[DFT-r2SCAN] BaAuScSe2S (Cmcm): EFG V_zz (Ba) = 3.46 ×10²¹ V/m², quadrupole asymmetry parameter for barium = 0.60, modulus of the barium nuclear quadrupole coupling e²Qq/h = 19.8 MHz, Ba NQR frequency ν_NQR (highest line) = 10.4 MHz, EFG V_zz (Sc) = 1.66 ×10²¹ V/m², quadrupole asymmetry parameter for scandium = 0.20
[DFT-r2SCAN] AmClF (P4/nmm, No. 129): EFG V_zz (Cl) = -1.61 ×10²¹ V/m², quadrupole asymmetry parameter for chlorine = 0.02, modulus of the chlorine nuclear quadrupole coupling e²Qq/h = 3.18 MHz, Cl NQR frequency ν_NQR (highest line) = 1.59 MHz, EFG V_zz (F) = 0.61 ×10²¹ V/m², quadrupole asymmetry parameter for fluorine = 0.04
[r2SCAN+U] MnFe2Ti3(PO4)6 (P1): EFG V_zz (Mn) = 3.02 ×10²¹ V/m², quadrupole asymmetry parameter for manganese = 0.22, modulus of the manganese nuclear quadrupole coupling e²Qq/h = 24.1 MHz, Mn NQR frequency ν_NQR (highest line) = 7.16 MHz
[r2SCAN+rVV10] C9H11BBrF4FeO2Sb (P-1, No. 2): EFG V_zz (B) = 0.31 ×10²¹ V/m², quadrupole asymmetry parameter for boron = 0.40, modulus of the boron nuclear quadrupole coupling e²Qq/h = 0.300 MHz, B NQR frequency ν_NQR (highest line) = 0.154 MHz, EFG V_zz (Br) = 47.0 ×10²¹ V/m², quadrupole asymmetry parameter for bromine = 0.05
[DFT-r2SCAN] Ag2LaSr2 (P4/mbm, No. 127): EFG V_zz (Sr) = -3.54 ×10²¹ V/m², quadrupole asymmetry parameter for strontium = 0.81, modulus of the strontium nuclear quadrupole coupling e²Qq/h = 26.1 MHz, Sr NQR frequency ν_NQR (highest line) = 4.11 MHz, EFG V_zz (La) = 3.20 ×10²¹ V/m², quadrupole asymmetry parameter for lanthanum = 0.00
[r2SCAN+rVV10] C16H24N6O6S2 (P-1, No. 2): EFG V_zz (S) = -1.76 ×10²¹ V/m², quadrupole asymmetry parameter for sulfur = 0.48, modulus of the sulfur nuclear quadrupole coupling e²Qq/h = 2.96 MHz, S NQR frequency ν_NQR (highest line) = 1.54 MHz
[DFT-r2SCAN] SnIn3Sr (Cmcm, No. 63): EFG V_zz (Sr) = -0.70 ×10²¹ V/m², quadrupole asymmetry parameter for strontium = 0.34, modulus of the strontium nuclear quadrupole coupling e²Qq/h = 5.14 MHz, Sr NQR frequency ν_NQR (highest line) = 0.849 MHz, EFG V_zz (Sn) = 4.33 ×10²¹ V/m², quadrupole asymmetry parameter for tin = 0.36
[DFT-r2SCAN] Sr2Ca5Ag2 (Cmce): EFG V_zz (Sr) = -1.72 ×10²¹ V/m², modulus of the strontium nuclear quadrupole coupling e²Qq/h = 12.7 MHz, Sr NQR frequency ν_NQR (highest line) = 2.11 MHz, EFG V_zz (Ag) = -4.03 ×10²¹ V/m²
[DFT-r2SCAN] Pd2BaGe2 (P4/nmm, No. 129): EFG V_zz (Ba) = -0.12 ×10²¹ V/m², quadrupole asymmetry parameter for barium = 0.00, modulus of the barium nuclear quadrupole coupling e²Qq/h = 0.680 MHz, Ba NQR frequency ν_NQR (highest line) = 0.340 MHz
[DFT-r2SCAN] TiCu3S4 (P-43m, No. 215): EFG V_zz (Cu) = -0.78 ×10²¹ V/m², quadrupole asymmetry parameter for copper = 0.00, modulus of the copper nuclear quadrupole coupling e²Qq/h = 4.13 MHz, Cu NQR frequency ν_NQR (highest line) = 2.07 MHz, EFG V_zz (Ti) = 0.00 ×10²¹ V/m², EFG V_zz (S) = -3.30 ×10²¹ V/m²
[DFT-r2SCAN] strontium tetrafluoroborate (Sr(BF4)2) (C2/m, No. 12): EFG V_zz (Sr) = -6.49 ×10²¹ V/m², quadrupole asymmetry parameter for strontium = 0.65, modulus of the strontium nuclear quadrupole coupling e²Qq/h = 47.8 MHz, Sr NQR frequency ν_NQR (highest line) = 7.70 MHz, EFG V_zz (B) = 0.085 ×10²¹ V/m², quadrupole asymmetry parameter for boron = 0.96
[r2SCAN+U] inverse weberite MnVF5·2H2O: EFG V_zz (H) = 3.79 ×10²¹ V/m², quadrupole asymmetry parameter for hydrogen = 0.14, modulus of the hydrogen nuclear quadrupole coupling e²Qq/h = 0.262 MHz, H NQR frequency ν_NQR (highest line) = 0.205 MHz